Computed values

monoclinic Au₅Ba₂S₆Y (C2/m) by r²SCAN => unit cell volume (28 atoms) 660.8 Å³, volume per atom 23.60 Å³
tetragonal Ba₂CuNbO₆ (I4₁/amd) by r²SCAN => unit cell volume (80 atoms) 1054 Å³